Within r2SCAN+U, cubic K2CaVF6 [No. 225] is found to have a net magnetisation per formula unit of 0.00 μ_B.
Within MGGAC, GdNiO2 [R-3m] (remark: another spin order may be lower) is found to have a net magnetisation per formula unit of 6.00 μ_B.
Sn8Si4TeSe5S10 [P1] was studied in r2SCAN+rVV10, where its net magnetisation per formula unit equals 0.00 μ_B.
Within r2SCAN, orthorhombic ReMnB4 [No. 59] is found to have a net magnetisation per formula unit of 0.00 μ_B.
spinel HgCr2Se4 was studied in B3LYP, where its net magnetisation per formula unit equals 6.00 μ_B.
Within r2SCAN, orthorhombic NaLiAu2Ge2 [No. 31] is found to have a net magnetisation per formula unit of 0.00 μ_B.
Within r2SCAN, tetragonal W2Fe5SiB2 [No. 127] is found to have a net magnetisation per formula unit of 0.00 μ_B.
Within LDA, Fe2AlB2 MAB phase is found to have a net magnetisation per formula unit of 2.75 μ_B.